First-principles data

r2SCAN+rVV10 gives orthorhombic Ba4OS3 (space group Pmm2) an energy above the convex hull of 87 meV atom⁻¹, a cohesive energy of 5.08 eV atom⁻¹ and a ρ_calc of 4.55 g/cm³.
r2SCAN predicts that monoclinic La2ScCrS6 (space group P21/c) (at 300 K) has a 50% thermal conductivity accumulation frequency at 100 nm grain size of 55 cm-1 and a 90% thermal conductivity accumulation frequency at 100 nm grain size of 226 cm-1.
r2SCAN predicts that rhombohedral Sc4As2BiSb (space group R-3m) (1 + 1 superlattice) has a mean atomic volume of 23.3 Å^3/atom.
r2SCAN gives Ba2MgSbO6 (space group R-3m) an average Ba Bader charge of 1.61 e, an average Mg Bader charge of 1.75 e, an average Sb Bader charge of 2.99 e and an average O Bader charge of -1.33 e.
HSE06 predicts that monoclinic Cu2MgSnS2Se2 (space group C2) has an electron effective mass m* of 0.17 m_e.
r2SCAN with HSE06 band edges gives Cl on O's site in RbYO2 (space group R-3m) (in the growth that favours it most) (remark: further charges may be stable) a defect formation energy at the valence band maximum (q = 0) of 4.22 eV.
PBEsol gives neutral antisite Si on the Sn sublattice (next to 2 C) in triclinic ordered SnSi2.5Ge0.5C3 (space group P1) (28-atom cell, from the pure elements) an E_f of -1.59 eV.
r2SCAN predicts that hexagonal YbCN3H3 (space group P63/m) has a theoretical bandgap of 0.00 eV.
BEEF-vdW gives trigonal Au3Cu2 (space group P-3m1) (+3.6% uniaxial strain along [11-20], other dimensions held) a theoretical bandgap of 0.00 eV.
r2SCAN predicts that SnOF2 (space group P21) has an E_form of -2.23 eV atom⁻¹.
r2SCAN gives tetragonal ScHf2Zn3 (space group P4/mmm) a Sc 3d orbital occupancy per atom of 2.2, a scandium 3d band centre (filled states only, Fermi level at zero) of -1.54 eV, a Hf 5d orbital occupancy per atom of 3.6, a hafnium 5d band centre (filled states only, Fermi level at zero) of -1.88 eV, a Zn 3d orbital occupancy per atom of 9.9 and a zinc 3d band centre (filled states only, Fermi level at zero) of -7.30 eV.
PBEsol gives cubic HfPtNiIn (space group F-43m) a DOS near EF (about ±0.2 eV) of 0.633 states/eV per atom, a mean magnitude of the group velocity on the Fermi surface of 4.483 10⁵ m/s, a G_Hill of 39.44 GPa, an E_Hill of 110.1 GPa, an elastic tensor component C11 of 195.4 GPa and an elastic tensor component C12 of 166.4 GPa.
r2SCAN+rVV10 gives orthorhombic Ho2Se3 (space group Fddd) an electron effective mass along b of 0.32 m_e, an electron m* (∥ a) of 0.41 m_e and a conduction-band effective mass along c of 0.44 m_e.
r2SCAN+rVV10 gives tetragonal La2RhBi4 (space group P-4m2) a worst-axis resistivity scaling figure of merit ρ0 × λ of 136 ×10⁻¹⁶ Ω m².
HSE06 + SOC predicts that electron transport in monoclinic ordered Hf0.5Zr0.5S3 (space group Pm) has a Seebeck coefficient α for a doping density of 1e+18/cm³ at 600 K of -597 uV/K, a Seebeck coefficient α for a doping density of 1e+19/cm³ at 600 K of -399 uV/K, a Seebeck coefficient α for a doping density of 1e+20/cm³ at 600 K of -202 uV/K and a Seebeck coefficient α for a doping density of 1e+21/cm³ at 600 K of -52 uV/K.
HSE06 predicts that the (001) surface of ZnMnAl4Se8 (space group P-4) (ending in half a plane of Al over 2 Se and ZnAl, from the bulk band edges) has a surface electron affinity (EA) of 4.33 eV.
HISS+SOC gives Ga5Al3TeSe7 (space group P3m1) (-1.5% biaxial strain in the (0001) plane) a theoretical Eg^dir of 1.377 eV.
r2SCAN predicts that tetragonal Dy4Co3Ga16 (space group P4/mmm) has a mean atomic volume of 17.0 Å^3/atom.
r2SCAN gives BaYb2CuO5 (space group Pnma) an electron effective mass m* of 28.00 m_e.
r2SCAN + SOC predicts that electron transport in tetragonal Ga2SnTe (space group I-42d) (remark: The undoped crystal's own electrons and holes change the coefficient by 10 μV/K or more up to 10¹⁸ per cm³ at 600 K and up to 10¹⁹ at 900 K, and the second set's often at heavier doping and lower temperature too. Those values hang on the gap, and on giving electrons and holes the same relaxation time. r2SCAN usually makes a gap too narrow. HSE06 gives these bands a gap of 0.56 eV) has a peak thermoelectric power factor per relaxation time at 300 K for a thermopower magnitude of 100 μV/K or more of 8.0 ×10¹⁰ W/(m K² s).
r2SCAN predicts that tetragonal ZnGa6Sn (space group P4/mmm) has an interband imaginary permittivity ε″ at 3 eV of 5.2 and an interband imaginary permittivity ε″ at 5 eV of 1.0.
r2SCAN+rVV10 shifted to the HSE06 gap gives Tl3CeSb2Se6 (space group C2/m) a theoretical absorption threshold measured from the band-gap energy of 1.10 eV, an energy at which direct absorption first reaches 10 per micrometre of 2.52 eV, a coefficient of direct absorption for 589 nm light of 0.36 per μm and a limiting efficiency of a 0.5-micrometre-thick solar cell based on the direct absorption spectrum of 12.8 %.
r2SCAN with HSE06 band edges predicts that Cr replacing In in trigonal In2TeO6 (space group P321) (site 3f at 0.71 0 0.5) (remark: further charges may be stable) has a no. of unpaired e⁻ (charge +2) of 1, a no. of unpaired e⁻ (charge +1) of 2 and a no. of unpaired e⁻ (charge 0) of 3.
r2SCAN predicts that a (2 1 1)-oriented skutterudite NiSb3 surface (outermost layer Ni2Sb2, subsurface 2 Sb and, on the other side, outermost layer 2 Sb, subsurface Sb) has an average surface energy of 0.67 J m⁻² and a mean tensile surface stress τ (in-plane average) of 1.0 N/m.
HSE06 + SOC gives mobile holes (h⁺) in rhombohedral TlIO3 (space group R3m) a max. power factor/τ (T = 300 K) of 8.5 ×10¹⁰ W/(m K² s), a max. power factor/τ (T = 600 K) of 31 ×10¹⁰ W/(m K² s) and a max. power factor/τ (T = 900 K) of 49 ×10¹⁰ W/(m K² s).
r2SCAN+rVV10 gives triclinic C9H14Br2O2 (space group P-1) a C44 of 7.2 GPa, a C55 of 9.5 GPa, a C66 of 5.3 GPa, a C14 of -0.5 GPa, a C15 of -0.2 GPa and a C16 of 1.5 GPa.
r2SCAN gives monoclinic CuInO (space group Pc) a mean atomic volume of 13.7 Å^3/atom.
r2SCAN+rVV10 predicts that Bi2MgO6(101) deposited on cubic HfO2(110) has an ideal work of separation of 1.97 J m⁻², a minimum distance across the interface d_min of 2.03 Å and an interface dipole Δ of 1.10 eV.
r2SCAN gives BiZn2ScO6 (space group R3) (at 300 K) a median MFP of heat-carrying phonons of 47 nm, a median group velocity of heat-carrying phonons of 3.0 km/s and a median τ of heat-carrying phonons of 12 ps.
r2SCAN+rVV10 gives rhombohedral AuBi2As (space group R-3m) an avg. Bader vol. (Au) of 25.9 Å^3, an avg. Bader vol. (Bi) of 25.6 Å^3 and an avg. Bader vol. (As) of 25.5 Å^3.
r2SCAN shifted to the HSE06 gap + SOC predicts that cubic Fr2TlAlH6 (space group Fm-3m) has a coefficient of direct absorption for 589 nm light of 0.00 per μm and a limiting efficiency of a 0.5-micrometre-thick solar cell based on the direct absorption spectrum of 14.5 %.
r2SCAN+rVV10 predicts that Ba2Cd3Bi4 (space group Cmce) has a modulus of rigidity (G) of 19.3 GPa, a modulus of elasticity of 50.1 GPa, a Poisson's coefficient ν of 0.30, a ρ_calc of 8.49 g/cm³ and a hydrostatic bulk modulus of 41.4 GPa.